Calculated properties

When a Mg(0001)/cubic ZnS(110) stack is calculated with r2SCAN+rVV10, the d_min (film–substrate) is 2.48 Å and the interface dipole Δ is -0.749 eV.

We ran r2SCAN shifted to the HSE06 gap on PrPmO₂(O₂) (#8) and found that its n(0) is 1.96, its high-frequency dielectric constant ε_∞ is 3.83, its 589 nm refractive index is 1.99, its long-wavelength refractive-index anisotropy is 0.102, its birefringence at 589 nm is 0.109 and its V-number is 42.